Computed values

DFT-r2SCAN run on Au₂GeO₃ (Cmc2₁) finished: free path beyond which half of the heat is carried at 300 K by the Boltzmann equation in r2SCAN = 19.1 nm, share of the heat-carrying phonons' scattering that is by four-phonon collisions at 300 K by the Boltzmann equation in r2SCAN = 13.5 %
r2SCAN+rVV10 run on AgIn₃As₂Te₂ (P-4m2) finished: free path beyond which half of the heat is carried at 300 K by the Boltzmann equation in r2SCAN = 19.2 nm, share of the heat-carrying phonons' scattering that is by four-phonon collisions at 300 K by the Boltzmann equation in r2SCAN = 29.1 %
DFT-r2SCAN run on Cs₄B₆Bi₅Sb₆ (R3) finished: free path beyond which half of the heat is carried at 300 K by the Boltzmann equation in r2SCAN = 16.0 nm, share of the heat-carrying phonons' scattering that is by four-phonon collisions at 300 K by the Boltzmann equation in r2SCAN = 9.0 %
DFT-r2SCAN run on Ba3Ta2O7 (I4/mmm) finished: free path beyond which half of the heat is carried at 300 K by the Boltzmann equation in r2SCAN = 35.2 nm, share of the heat-carrying phonons' scattering that is by four-phonon collisions at 300 K by the Boltzmann equation in r2SCAN = 6.8 %